DFT results

Within r2SCAN, WZnB [Cmcm] is found to have a magnetic moment of 0.00 μB per formula unit.

Within r2SCAN, Mn3Pt [P-4m2] is found to have a net magnetic moment of 0.00 μB/formula unit.

Within LDA, FeCu4S4 [I-42m] is found to have a total magnetic moment per formula unit of 3.99 μB.

SnSe [Cmc2_1] was studied in HSE06, where its magnetic moment per formula unit equals 0.00 μB.